Compound; Symmetry; Case; Functional; Result
orthorhombic tin telluride; Pnma, #62; -; r2SCAN+rVV10; "C11 50.7 GPa; C12 3.7 GPa; C13 12.2 GPa; C22 65.5 GPa; C23 29.3 GPa; C33 31.6 GPa"
monoclinic AgAuSr; C2/m, #12; -; LDA; average DOS within approximately ±0.2 eV of the Fermi level 0.324 states/eV per atom
ZnSbF6; R-3; -; r²SCAN; "reflectivity at 450 nm 5 %; reflectivity at 550 nm 3 %; reflectivity at 633 nm 2 %; reflectivity at 650 nm 1 %"
β-iron tetraphosphide; -; calculated at 600 K; r²SCAN; "third- to second-order force ratio F_3/F_2 in percent at classical thermal displacements 16; 4ph percentage of the scattering rate of heat-carrying modes 6; Wigner coherence term as a percentage of total κ_L 2"
Sc3SiS2; Immm; -; r²SCAN; "density 3.36 g/cm^3; energy above the convex hull of competing phases 10 meV per atom; atomisation energy per atom 5.48 eV atom⁻¹; DOS at the Fermi level 0.29 per eV per atom"
tetragonal AgGaO4Si; I-4, #82; -; r²SCAN; C16 0.3 GPa
CsKFe2Cl8; C2/m; -; r2SCAN+U+rVV10; paramagnetic Curie–Weiss temperature -2.4 K
α-PbO2-type tin dioxide; -; (023) surface plane, Sn0.25O0.5 (out of SnO2) termination above Sn0.75O1.5 (out of SnO2) and SnO2; r²SCAN; surface energy σ 1.9 J m-2